Calculated properties

Task: estimate the r2SCAN meta-GGA result for ordered SrGa0.75Al0.25 (Pmm2, orthorhombic).
Answer: reflectance at 450 nm 42 %, reflectance at 550 nm 44 %, reflectance at 633 nm 43 % and reflectance at 650 nm 44 %

Q: What does r2SCAN meta-GGA give for Sc6PdAu5 intermetallic (Cmmm, orthorhombic)?
A: The reflectance at 450 nm is 26 %, the reflectance at 550 nm is 29 %, the reflectance at 633 nm is 52 % and the reflectance at 650 nm is 55 %.

Q: What does r2SCAN meta-GGA give for lithium barium aluminum silicide (LiBa2AlSi2) (Ibam, orthorhombic)?
A: The reflectance at 450 nm is 48 %, the reflectance at 550 nm is 46 %, the reflectance at 633 nm is 45 % and the reflectance at 650 nm is 45 %.

Task: estimate the r2SCAN meta-GGA result for Ba2Mg15Zn2 intermetallic (R-3m, rhombohedral).
Answer: reflectance at 450 nm 77 %, reflectance at 550 nm 77 %, reflectance at 633 nm 78 % and reflectance at 650 nm 78 %

Q: What does r2SCAN meta-GGA give for La8CuGa2 intermetallic (C2/m, monoclinic)?
A: The reflectance at 450 nm is 65 %, the reflectance at 550 nm is 66 %, the reflectance at 633 nm is 65 % and the reflectance at 650 nm is 65 %.

Task: estimate the r2SCAN meta-GGA result for MgZr2Sn intermetallic (I4/mmm, tetragonal).
Answer: reflectance at 450 nm 46 %, reflectance at 550 nm 48 %, reflectance at 633 nm 48 % and reflectance at 650 nm 48 %

Task: estimate the r2SCAN meta-GGA result for YNbB4 (P6/mmm).
Answer: reflectance at 450 nm 49 %, reflectance at 550 nm 51 %, reflectance at 633 nm 54 % and reflectance at 650 nm 54 %

Q: What does r2SCAN meta-GGA give for LaCu2GaSn intermetallic (P4/nmm, tetragonal)?
A: The reflectance at 450 nm is 44 %, the reflectance at 550 nm is 46 %, the reflectance at 633 nm is 50 % and the reflectance at 650 nm is 50 %.

Task: estimate the r2SCAN meta-GGA result for Sn2GeAsP2 (Fmm2, orthorhombic).
Answer: reflectance at 450 nm 63 %, reflectance at 550 nm 53 %, reflectance at 633 nm 51 % and reflectance at 650 nm 51 %

Task: estimate the r2SCAN meta-GGA result for Sr2Au5Zn2 intermetallic (P4/mmm, tetragonal).
Answer: reflectance at 450 nm 71 %, reflectance at 550 nm 67 %, reflectance at 633 nm 64 % and reflectance at 650 nm 66 %

Task: estimate the r2SCAN meta-GGA result for Ba2Zn5Si3 (P4mm).
Answer: reflectance at 450 nm 55 %, reflectance at 550 nm 52 %, reflectance at 633 nm 50 % and reflectance at 650 nm 50 %

Task: estimate the r2SCAN meta-GGA result for Y2NiIrGa4 intermetallic (Amm2, orthorhombic).
Answer: reflectance at 450 nm 46 %, reflectance at 550 nm 54 %, reflectance at 633 nm 54 % and reflectance at 650 nm 53 %